Calculated properties

With PBEsol+DMFT, we obtain for SnPdAu in F-43m (fixed AuInSn cell) an electronic specific-heat coefficient γ of 3.690 mJ/(mol K²).